Q: What does r2SCAN+rVV10 with HSE06 band edges give for a Se-on-Te antisite defect (Se(Te)) in cubic Se3 Te1 Zn4 in P-43m, #215 (in the growth that favours it most) (remark: Its formation energy is below zero at every Fermi level, so either the crystal takes up this defect in bulk, or a competing phase that would limit it isn't listed)?
A: The charge-state 0 formation energy (EF at the VB maximum) is -0.12 eV.

Task: estimate the r2SCAN+rVV10 with HSE06 band edges result for a La-on-Sb antisite defect (La(Sb)) in monoclinic Br2 La1 S2 Sb1 in P2_1/c, #14 (site 4e at 0.23 0.05 0.96, in the growth that favours it most) (remark: further charges may be stable).
Answer: charge-state +2 formation energy (EF at the VB maximum) -1.40 eV and charge-state 0 formation energy (EF at the VB maximum) 0.34 eV

Q: What does r2SCAN+rVV10 with HSE06 band edges give for O on N's site in C9H10N4S2 in P-1 (site 2i at 0.39 0.29 0.87, in equilibrium with the phases into which the crystal would decompose) (remark: further charges may be stable)?
A: The charge-state +1 formation energy (EF at the VB maximum) is 0.94 eV, the charge-state 0 formation energy (EF at the VB maximum) is 2.96 eV and the charge-state -1 formation energy (EF at the VB maximum) is 4.99 eV.

Task: estimate the r2SCAN with HSE06 band edges result for a Ba-for-K substitution (Ba(K)) in orthorhombic potassium sodium sulfide KNaS in Pnma, #62 (in the growth that favours it most) (remark: further charges may be stable).
Answer: charge-state +1 formation energy (EF at the VB maximum) -2.23 eV and charge-state 0 formation energy (EF at the VB maximum) 1.31 eV

Task: estimate the r2SCAN+rVV10 with HSE06 band edges result for a Br-for-Se substitution (Br(Se)) in alpha-Bi2Se3 (site 6c at 0 0 0.21, in the growth that favours it most) (remark: further charges may be stable).
Answer: charge-state +1 formation energy (EF at the VB maximum) -0.49 eV and charge-state 0 formation energy (EF at the VB maximum) 0.33 eV

Task: estimate the r2SCAN with HSE06 band edges result for a Ge-for-As substitution (Ge(As)) in cubic vanadium ruthenium arsenide VRuAs in F-43m, #216 (in the growth that favours it most).
Answer: charge-state 0 formation energy (EF at the VB maximum) 1.34 eV and charge-state -1 formation energy (EF at the VB maximum) 1.35 eV

Q: What does r2SCAN with HSE06 band edges give for an Al-on-P antisite defect (Al(P)) in B3 AlP (in the growth that favours it most) (remark: further charges may be stable)?
A: The charge-state -2 formation energy (EF at the VB maximum) is 7.36 eV.

Task: estimate the r2SCAN with HSE06 band edges result for a missing In atom (v(In)) in monoclinic indium aluminum nitride In3AlN4 in Cm, #8 (site 2a at 0.24 0 0.91, in equilibrium with the phases into which the crystal would decompose) (remark: further charges may be stable).
Answer: charge-state +3 formation energy (EF at the VB maximum) 2.78 eV, charge-state +2 formation energy (EF at the VB maximum) 3.21 eV, charge-state +1 formation energy (EF at the VB maximum) 3.93 eV, charge-state -1 formation energy (EF at the VB maximum) 6.91 eV and charge-state -2 formation energy (EF at the VB maximum) 8.87 eV

Q: What does r2SCAN with HSE06 band edges give for a N-for-Si substitution (N(Si)) in tetragonal Ga2 Se1 Si1 in I-42d, #122 (in the growth that favours it most)?
A: The charge-state +1 formation energy (EF at the VB maximum) is 1.86 eV, the charge-state 0 formation energy (EF at the VB maximum) is 3.29 eV and the charge-state -1 formation energy (EF at the VB maximum) is 4.32 eV.

Task: estimate the r2SCAN with HSE06 band edges result for F on O's site in delafossite AgAlO2 in R-3m (in equilibrium with the phases into which the crystal would decompose) (remark: further charges may be stable).
Answer: charge-state +1 formation energy (EF at the VB maximum) -0.08 eV

Q: What does r2SCAN with HSE06 band edges give for a Li-for-Sr substitution (Li(Sr)) in celestine (SrSO4) in Pnma, #62 (in the growth that favours it most) (remark: further charges may be stable)?
A: The charge-state 0 formation energy (EF at the VB maximum) is 1.60 eV and the charge-state -1 formation energy (EF at the VB maximum) is 3.26 eV.

Task: estimate the r2SCAN with HSE06 band edges result for a missing O atom (v(O)) in rhombohedral F1 O1 Sm1 in R-3m, #166 (in the growth that favours it most) (remark: further charges may be stable).
Answer: charge-state +2 formation energy (EF at the VB maximum) -7.54 eV, charge-state +1 formation energy (EF at the VB maximum) -3.77 eV, charge-state 0 formation energy (EF at the VB maximum) 0.75 eV, charge-state -1 formation energy (EF at the VB maximum) 6.29 eV and charge-state -2 formation energy (EF at the VB maximum) 12.00 eV

Task: estimate the r2SCAN with HSE06 band edges result for an interstitial Li atom (Li(i)) in κ-Al2O3 (in the growth that favours it most).
Answer: charge-state +1 formation energy (EF at the VB maximum) -2.96 eV, charge-state 0 formation energy (EF at the VB maximum) 4.00 eV and charge-state -1 formation energy (EF at the VB maximum) 11.38 eV

Task: estimate the r2SCAN with HSE06 band edges result for a N-for-S substitution (N(S)) in monoclinic Cu2 Hg1 S1 Se3 Sn1 in Cm, #8 (in the growth that favours it most).
Answer: charge-state 0 formation energy (EF at the VB maximum) 3.20 eV and charge-state -1 formation energy (EF at the VB maximum) 3.27 eV

Q: What does r2SCAN+rVV10 with HSE06 band edges give for a Li-for-Zn substitution (Li(Zn)) in orthorhombic Cd1 Se1 Te4 Zn4 in Imm2, #44 (site 4d at 0 0.4 0.03, in the growth that favours it most)?
A: The charge-state 0 formation energy (EF at the VB maximum) is 0.99 eV and the charge-state -1 formation energy (EF at the VB maximum) is 1.03 eV.

Q: What does r2SCAN+rVV10 with HSE06 band edges give for a missing Cu atom (v(Cu)) in tetragonal Cu2 Mg1 Si1 Te4 in I-42m, #121 (in the growth that favours it most)?
A: The charge-state 0 formation energy (EF at the VB maximum) is 0.59 eV and the charge-state -1 formation energy (EF at the VB maximum) is 0.66 eV.

Q: What does r2SCAN with HSE06 band edges give for interstitial H in BaZn2Si2O7 in Cmcm (in the growth that favours it most)?
A: The charge-state +1 formation energy (EF at the VB maximum) is -1.97 eV and the charge-state -1 formation energy (EF at the VB maximum) is 6.10 eV.

Task: estimate the r2SCAN+rVV10 with HSE06 band edges result for interstitial H in Ag2HgSnTe3S in Cm (in the growth that favours it most).
Answer: charge-state +1 formation energy (EF at the VB maximum) 0.75 eV, charge-state 0 formation energy (EF at the VB maximum) 1.29 eV and charge-state -1 formation energy (EF at the VB maximum) 2.36 eV

Q: What does r2SCAN with HSE06 band edges give for a Cl-for-F substitution (Cl(F)) in trigonal F6 Ge1 K2 in P-3m1, #164 (in the growth that favours it most) (remark: further charges may be stable)?
A: The charge-state +2 formation energy (EF at the VB maximum) is -2.14 eV, the charge-state +1 formation energy (EF at the VB maximum) is -1.06 eV and the charge-state 0 formation energy (EF at the VB maximum) is 0.81 eV.

Q: What does r2SCAN+rVV10 with HSE06 band edges give for a P self-interstitial (P(i)) in orthorhombic strontium zinc phosphide Sr2ZnP2 in Cmc2_1, #36 (in the growth that favours it most) (remark: further charges may be stable)?
A: The charge-state +2 formation energy (EF at the VB maximum) is 0.78 eV, the charge-state +1 formation energy (EF at the VB maximum) is 0.63 eV, the charge-state 0 formation energy (EF at the VB maximum) is 1.40 eV and the charge-state -1 formation energy (EF at the VB maximum) is 2.07 eV.

Task: estimate the r2SCAN+rVV10 with HSE06 band edges result for a Fe-for-Mg substitution (Fe(Mg)) in cubic magnesium telluride MgTe in F-43m, #216 (in the growth that favours it most).
Answer: charge-state +1 formation energy (EF at the VB maximum) -0.27 eV, charge-state 0 formation energy (EF at the VB maximum) 0.61 eV and charge-state -1 formation energy (EF at the VB maximum) 3.18 eV

Q: What does r2SCAN with HSE06 band edges give for B on Si's site in Ru2Si3 in Pbcn (site 8d at 0.18 0.06 0.59, in the growth that favours it most)?
A: The charge-state 0 formation energy (EF at the VB maximum) is 1.56 eV and the charge-state -1 formation energy (EF at the VB maximum) is 1.56 eV.

Q: What does r2SCAN with HSE06 band edges give for a N self-interstitial (N(i)) in orthorhombic Ca1 N2 Si1 in Pbca, #61 (in the growth that favours it most) (remark: further charges may be stable)?
A: The charge-state +2 formation energy (EF at the VB maximum) is 1.79 eV, the charge-state +1 formation energy (EF at the VB maximum) is 2.21 eV, the charge-state 0 formation energy (EF at the VB maximum) is 3.29 eV, the charge-state -1 formation energy (EF at the VB maximum) is 5.25 eV and the charge-state -2 formation energy (EF at the VB maximum) is 9.46 eV.

Q: What does r2SCAN with HSE06 band edges give for a missing Si atom (v(Si)) in tetragonal Ca1 Mg3 N4 Si1 in I4_1/a, #88 (in the growth that favours it most) (remark: further charges may be stable)?
A: The charge-state +4 formation energy (EF at the VB maximum) is 1.68 eV, the charge-state +3 formation energy (EF at the VB maximum) is 2.32 eV, the charge-state +2 formation energy (EF at the VB maximum) is 3.15 eV, the charge-state +1 formation energy (EF at the VB maximum) is 4.56 eV, the charge-state 0 formation energy (EF at the VB maximum) is 6.78 eV and the charge-state -1 formation energy (EF at the VB maximum) is 8.69 eV.

Task: estimate the r2SCAN+rVV10 with HSE06 band edges result for an Al-for-Zr substitution (Al(Zr)) in monoclinic copper zirconium telluride Cu2ZrTe3 in C2/m, #12 (in the growth that favours it most).
Answer: charge-state 0 formation energy (EF at the VB maximum) 0.61 eV and charge-state -1 formation energy (EF at the VB maximum) 0.63 eV

Task: estimate the r2SCAN with HSE06 band edges result for an O self-interstitial (O(i)) in rhombohedral Cd1 N3 O6 Tl1 in R3, #146 (in equilibrium with the phases into which the crystal would decompose).
Answer: charge-state +1 formation energy (EF at the VB maximum) 1.98 eV, charge-state 0 formation energy (EF at the VB maximum) 2.18 eV, charge-state -1 formation energy (EF at the VB maximum) 3.41 eV and charge-state -2 formation energy (EF at the VB maximum) 6.66 eV

Q: What does r2SCAN with HSE06 band edges give for a missing P atom (v(P)) in monoclinic gallium aluminum phosphide GaAl2P3 in Cc, #9 (site 4a at 0.37 0.42 0.13, in the growth that favours it most) (remark: further charges may be stable)?
A: The charge-state -3 formation energy (EF at the VB maximum) is 9.62 eV.

Q: What does r2SCAN+rVV10 with HSE06 band edges give for interstitial H in Ba3Sr3Sb2N2 in P63/mmc (in the growth that favours it most)?
A: The charge-state -1 formation energy (EF at the VB maximum) is 1.85 eV.

Q: What does r2SCAN with HSE06 band edges give for a Cr-for-Sc substitution (Cr(Sc)) in monoclinic yttrium scandium nitride YSc5N6 in C2/m, #12 (site 4h at 0 0.17 0.5, in the growth that favours it most)?
A: The charge-state +1 formation energy (EF at the VB maximum) is 0.21 eV and the charge-state 0 formation energy (EF at the VB maximum) is 0.35 eV.

Q: What does r2SCAN with HSE06 band edges give for an Al-for-Ti substitution (Al(Ti)) in antiferrodistortive SrTiO3 (in the growth that favours it most) (remark: By its imaginary polar vibration the perfect crystal would distort at 0 K, and these numbers are for the undistorted form)?
A: The charge-state +1 formation energy (EF at the VB maximum) is 0.57 eV and the charge-state -1 formation energy (EF at the VB maximum) is 1.45 eV.

Q: What does r2SCAN+rVV10 with HSE06 band edges give for a missing Ge atom (v(Ge)) in orthorhombic Ge1 Se4 Sr2 in Ama2, #40 (in the growth that favours it most)?
A: The charge-state -4 formation energy (EF at the VB maximum) is 10.49 eV.

Task: estimate the r2SCAN+rVV10 with HSE06 band edges result for a S-for-O substitution (S(O)) in triclinic C16H12N2O8 in P-1, #2 (site 2i at 0.25 0.5 0.7, in equilibrium with the phases into which the crystal would decompose).
Answer: charge-state +1 formation energy (EF at the VB maximum) -0.32 eV, charge-state 0 formation energy (EF at the VB maximum) -0.04 eV and charge-state -1 formation energy (EF at the VB maximum) 3.33 eV